Q: What does HSE06 + SOC give for p-type conduction in delafossite-type copper tantalum nitride?
A: The absolute Seebeck coefficient S(T = 300 K) at doping level N = 1e+18 cm⁻³ is 361 μV/K, the absolute Seebeck coefficient S(T = 300 K) at doping level N = 1e+19 cm⁻³ is 176 μV/K, the absolute Seebeck coefficient S(T = 300 K) at doping level N = 1e+20 cm⁻³ is 83 μV/K and the absolute Seebeck coefficient S(T = 300 K) at doping level N = 1e+21 cm⁻³ is 98 μV/K.

Task: estimate the r²SCAN+U result for ScSnMoO6 (P4_2nm) (calculated at 600 K).
Answer: wavenumber below which modes carry 50% of the heat in a polycrystal with 100 nm grains 99 cm-1 and wavenumber below which modes carry 90% of the heat in a polycrystal with 100 nm grains 253 cm-1